DFT results

K3BiO (P21/m)
functional: r2SCAN+rVV10
total magnetic moment per atom: 0.0 Bohr magnetons per atom

hexagonal Ti₅Ta (#191)
functional: PBEsol
total magnetic moment per atom: 0.0 Bohr magnetons per atom